When monoclinic Ba3(PO4)2 (P21/c, #14) is calculated with r2SCAN + spin-orbit coupling, the SOC-induced valence-band spin splitting is 0.00 meV, the valence-band spin-splitting coefficient α is 0.00 eV Å, the conduction band spin-splitting energy is 0.00 meV and the SOC-induced spin-splitting parameter α (conduction band) is 0.00 eV Å. When KCuZrSe3 (Cmcm) is calculated with r2SCAN + spin-orbit coupling, the SOC-induced valence-band spin splitting is 0.00 meV, the valence-band spin-splitting coefficient α is 0.00 eV Å, the conduction band spin-splitting energy is 0.00 meV and the SOC-induced spin-splitting parameter α (conduction band) is 0.00 eV Å. We ran r2SCAN + spin-orbit coupling on orthorhombic KSF5 (Pnma, #62) and found that its SOC-induced valence-band spin splitting is 0.00 meV, its valence-band spin-splitting coefficient α is 0.00 eV Å, its conduction band spin-splitting energy is 0.00 meV and its SOC-induced spin-splitting parameter α (conduction band) is 0.00 eV Å. We ran r2SCAN + spin-orbit coupling on triclinic C12H13N7O3 (P-1, #2) and found that its SOC-induced valence-band spin splitting is 0.00 meV, its valence-band spin-splitting coefficient α is 0.00 eV Å, its conduction band spin-splitting energy is 0.00 meV and its SOC-induced spin-splitting parameter α (conduction band) is 0.00 eV Å.